Computed values

Calculations on monoclinic RuLaCa2O6 in Pc with DFT (r2SCAN) yield a cell volume V of 264.6 Å³ and a number of formula units Z of 2.

With DFT (r2SCAN), we obtain for ZnAl4As4Se in R3m a volume of the unit cell (hexagonal axes) of 685.8 Å³, a number of formula units Z of 3 and a volume per atom of 22.86 Å³.

With SevenNet-l3i5+D3(BJ) (machine-learned potential), we obtain for chalcopyrite copper aluminum selenide in I$\bar{4}$2d, #122 a unit cell volume (Z = 4) of 341.3 Å³.

With DFT (r2SCAN), we obtain for Y6CoTe2 in Amm2 a cell volume V (Z = 2) of 484.6 Å³.

Calculations on hexagonal lanthanum trichloride with DFT (r2SCAN) yield a conventional cell volume (Z = 2) of 216.0 Å³.

With DFT (PBEsol), we obtain for Ca$_{2}$NiPd in Immm, #71 a unit cell volume of 159.9 Å³ and a number of atoms in the cell of 8.

With DFT (PBE), we obtain for praseodymium monoarsenide (PrAs) in Fm$\bar{3}$m, #225 a unit cell volume (8 atoms) of 225.8 Å³.

Calculations on LaO$_{2}$ in I4/mmm, #139 with OFR2 yield a volume of the unit cell (6 atoms) of 79.75 Å³.

Calculations on Pr$_{5}$Sn$_{3}$ in I4/mcm, #140 with DFT (r2SCAN) yield a volume of the conventional unit cell of 1022 Å³, a number of atoms in the cell of 32 and a volume per atom of 31.94 Å³.

Calculations on TiSi$_{2}$C$_{3}$ in P6$_{3}$mc, #186 with DFT (PBE) yield a unit-cell volume of 136.5 Å³ and a number of formula units Z of 2.

With DFT (PBE), we obtain for Mg$_{3}$Ir in P6$_{3}$/mmc, #194 a unit cell volume of 150.2 Å³ and a number of formula units Z of 2.

With rVV10, we obtain for GaAl$_{2}$B$_{3}$N$_{6}$ in P$\bar{6}$m2, #187 a conventional cell volume (12 atoms) of 153.7 Å³.

Calculations on W$_{4}$FeNiB$_{4}$ in P4/mnc, #128 with DFT (r2SCAN) yield a volume of the unit cell (20 atoms) of 208.2 Å³.

With DFT (r2SCAN), we obtain for Cs$_{2}$NaScH$_{6}$ in Fm$\bar{3}$m, #225 a conventional cell volume (40 atoms) of 729.6 Å³.

With PET-OMat-S (machine-learned potential), we obtain for LaZnSi$_{2}$ in P2$_{1}$/m, #11 a volume of the conventional unit cell (Z = 2) of 160.5 Å³.

Calculations on NaSe in P63/mmc with DFT (PBEsol) yield a cell volume of 198.1 Å³ and a number of atoms in the cell of 8.

Calculations on CaGe2S3 in I4/mmm with PET-OMAD-S (machine-learned potential) yield a unit cell volume (Z = 2) of 244.0 Å³.

Calculations on bismuth orthophosphate (BiPO$_{4}$) in C2/c, #15 with r2SCAN+rVV10 yield a unit cell volume of 279.6 Å³ and a number of formula units Z of 4.

With PBE+D3(BJ), we obtain for trigonal TiAlO3 in P3m1 a unit-cell volume (Z = 1) of 53.48 Å³.

With DFT (r2SCAN), we obtain for Ta2Ru3RhB4 in P1 a cell volume (10 atoms) of 112.3 Å³ and a volume per atom of 11.23 Å³.

With r2SCAN+U, we obtain for Cu$_{2}$ScO$_{4}$ in C2/c, #15 a unit-cell volume (28 atoms) of 276.9 Å³.

Calculations on Sc8Ag4Zn3Cd in Fmm2 with DFT (r2SCAN) yield a cell volume V (64 atoms) of 1260 Å³ and a volume per atom of 19.69 Å³.

With DFT (r2SCAN), we obtain for Ag$_{5}$OF$_{4}$ in I4/m, #87 a volume of the conventional unit cell of 283.0 Å³ and a number of formula units Z of 2.

With PET-OMAD-S (machine-learned potential), we obtain for MoN in F-43m a cell volume V (Z = 4) of 97.39 Å³.

With r2SCAN+U, we obtain for Sr2CoPdO4 in Pm a unit cell volume (Z = 1) of 119.4 Å³ and a volume per atom of 14.93 Å³.

With MACE-MPA-0 (machine-learned potential), we obtain for Ti4CN3 in Cmmm a unit cell volume (Z = 2) of 154.2 Å³.

Calculations on sulfur(IV) chloride (SCl$_{4}$) in I$\bar{4}$3m, #217 with PBE+D3 yield a unit-cell volume (40 atoms) of 1051 Å³.

With mBEEF, we obtain for Hf2MoAu in P4/mmm a volume of the conventional unit cell of 72.58 Å³ and a number of formula units Z of 1.

With HISS, we obtain for Ca$_{6}$Al$_{2}$O in Fm$\bar{3}$m, #225 a cell volume V (36 atoms) of 974.4 Å³.

Calculations on KMo3Si2O9 in Ama2 with DFT (r2SCAN) yield a volume of the conventional unit cell of 770.4 Å³, a number of atoms in the cell of 60 and a volume per atom of 12.84 Å³.

Calculations on CsTlSeO3 in P-3m1 with DFT (r2SCAN) yield a conventional cell volume of 267.2 Å³ and a number of atoms in the cell of 12.

Calculations on NaGd$_{3}$F$_{10}$ in Fm$\bar{3}$m, #225 with PBE+U yield a cell volume of 1659 Å³ and a number of atoms in the cell of 112.